Simulation summary

calcium platinum silicide CaPtSi₃ (I4mm, No. 107)
functional: DFT (PBEsol)
volume of the conventional unit cell: 173.7 Å³
number of atoms in the cell: 10
volume per atom: 17.37 Å³

CaLaPt4In2 (P-6m2)
functional: r2SCAN meta-GGA
volume of the conventional unit cell (Z = 1): 169.4 Å³

lithium cobalt chromium oxide Li₄Co₃CrO₈ (R3̄m, No. 166)
functional: r2SCAN+U
volume of the conventional unit cell (hexagonal axes): 394.6 Å³
number of atoms in the cell: 48

calcium technetium oxide CaTcO₃ (Pnma, No. 62)
functional: r2SCAN+rVV10
volume of the conventional unit cell (Z = 4): 229.8 Å³

zirconium vanadium phosphide ZrVP (Pnma, No. 62)
functional: DFT (PBEsol)
volume of the conventional unit cell (Z = 4): 179.1 Å³

calcium iron fluoride CaFeF₅ (C2/c, No. 15)
functional: r2SCAN+U
volume of the conventional unit cell (Z = 4): 405.4 Å³
volume per atom: 14.48 Å³

intermetallic MgAg₂Zn₃ (P6/mmm, No. 191)
functional: HISS+SOC
volume of the conventional unit cell: 105.3 Å³
number of formula units Z: 1

lanthanum cobalt fluoride La₂CoF₈ (C2/m, No. 12)
functional: r2SCAN+U
volume of the conventional unit cell (22 atoms): 336.2 Å³